- half-Heusler ScAuSn: DFT (r2SCAN) magnetic moment 0.00 μB/formula unit
- RbTiSSe in Pmm2: DFT (LDA) (remark: another spin order may be lower) net moment per formula unit 0.93 μB
- Rb₂ZrSe₃ in Cmc2₁, No. 36: DFT (PBE) total spin moment 0.00 μB/formula unit
- Fe4IrCoSi2 in P-4m2: TM magnetic moment 9.91 μB per formula unit
- KInCr₂O₈ in R3̄, No. 148: r²SCAN+rVV10 total spin moment 0.00 μB per formula unit
- Ba2AgBi in Fm-3m: HSEsol magnetic moment 0.00 μB per formula unit
- VSnTaS₆ in P3m1, No. 156: PBEsol+SOC (remark: another spin order may be lower) net moment 1.07 μB/formula unit
- Na₅SnSb in R3m, No. 160: DFT (PBE) net magnetic moment 0.00 μB per formula unit